According to r2SCAN+rVV10, calcium bromide chloride (CaBrCl) (Pmn2_1) has a volume of the conventional unit cell (Z = 2) of 177.9 Å³.
According to r²SCAN, NaIrB (P63/mmc) has a unit cell volume (6 atoms) of 97.74 Å³.
At the GGA-PBEsol level, Cr3B2 (P4/mbm) shows a cell volume V of 86.90 Å³ and a number of atoms in the cell of 10.
At the GGA-PBEsol level, RaCoO6At (P312) shows a unit cell volume (Z = 1) of 139.9 Å³.
At the HSE level, Ag2TiSeTe2 (Cmc2_1) shows a volume of the unit cell of 713.2 Å³ and a number of formula units Z of 4.
According to r2SCAN+SOC, Rh2Ag3AuZn6 (I4mm) has a cell volume V of 354.6 Å³ and a number of formula units Z of 2.
At the r²SCAN level, Ta2RuN3 (P-6) shows a unit cell volume of 68.01 Å³ and a number of atoms in the cell of 6.
At the r²SCAN level, Cs2CeGe3O9 (P63/m) shows a volume of the unit cell of 543.3 Å³ and a number of formula units Z of 2.
According to r²SCAN, MnAu6Ag2 (C2/m) has a unit-cell volume of 310.1 Å³ and a number of formula units Z of 2.
At the EAM (force field) level, Ti3Mo4 (C2/m) shows a conventional cell volume (14 atoms) of 230.2 Å³.
At the r²SCAN level, Zr2AgSn (P4/mmm) shows a volume of the conventional unit cell (Z = 1) of 83.84 Å³.
According to r²SCAN, In3S4 (I-43d) has a unit cell volume of 623.8 Å³, a number of formula units Z of 4 and a volume per atom of 22.28 Å³.